Computed values

Q: What does r²SCAN+SOC give for MgScAu2 in P63/mmc, #194?
A: The cell volume V (Z = 2) is 152.5 Å³.

Q: What does r2SCAN meta-GGA give for Mn2FeCrO6 in R3, #146?
A: The cell volume V (hexagonal axes) is 292.2 Å³ and the number of atoms in the cell is 30.

Q: What does EAM (force field) give for TaMoNiAl in F-43m, #216?
A: The cell volume V (16 atoms) is 250.9 Å³.

Q: What does r2SCAN meta-GGA give for K2CdSiS4 in I-42m, #121?
A: The cell volume V (Z = 2) is 387.2 Å³ and the volume per atom is 24.20 Å³.